First-principles data

According to r²SCAN, AgAcPb2Se4 [I4/mmm] has a formation energy of -1.1 eV per atom. According to r²SCAN, the (010) surface of YAsP4 [P21/m] (ending in P over P and P and, on the other side, ending in YAs over P) has a mean surface energy of 0.91 J/m², a filled surface states above valence top of 0.33 eV and a mean tensile surface stress averaged over directions of 1.0 N/m. At the r2SCAN+U level, PbNi19O20 [P4/nmm] shows a density of 6.86 g/cm³ and an energy above competing phases of 28 meV/atom. At the r²SCAN level, YFeSn3 [Amm2] shows a mean spins with what they induce (Fe) of 2.53 μB. According to r2SCAN shifted to the HSE06 gap, CePa2O7 [R-3m] has a refractive index at long wavelengths of 2.32, an electronic permittivity of 5.37, a refractive index at 589 nm of 2.42, a birefringence at long wavelengths of 0.072, a birefringence at 589 nm of 0.095 and a Abbe number of 15. At the r2SCAN+U level, NiTiF6 [R-3] shows a rms displacement at 298 K (Ni, c) of 0.078 Å, a rms displacement at 298 K (Ni, perpendicular to c) of 0.082 Å, a rms displacement at 298 K (Ti, c) of 0.073 Å, a rms displacement at 298 K (Ti, perpendicular to c) of 0.078 Å, a rms displacement at 298 K (F, c) of 0.113 Å and a rms displacement at 298 K (F, perpendicular to c) of 0.111 Å. At the HSEsol level, Bi11In20SbSe48 [F222] (no spin) shows a formation energy of -0.5 eV per atom. At the r2SCAN+rVV10 level, R3c LiTaO3(11-20) on F-43m AlSb(110) shows a work of separation of 1.19 J/m², a shortest distance across of 1.80 Å and an interface dipole of -1.34 eV.